First-principles data

| compound | space group | method | ΔE_f [eV atom⁻¹] |
|---|---|---|---|
| V12Al3As | Pmmm | r2SCAN | -0.26 |
| tetragonal Al2Au2La | P4/nmm | r2SCAN | -0.83 |
| orthorhombic In3Bi2S7 | Cmc2_1 | r2SCAN+rVV10 | -0.53 |
| rhombohedral GaPdMg6Ba2 | R-3m | r2SCAN | -0.26 |
| LaPdIn | P-62m | r2SCAN | -0.89 |
| hexagonal Ga3NiSc3Ge2 | P-62m | r2SCAN | -0.72 |
| orthorhombic WRuN | Imma | PBEsol | 0.03 |
| orthorhombic Au2CoLa5N | Cmc2_1 | r2SCAN | -0.72 |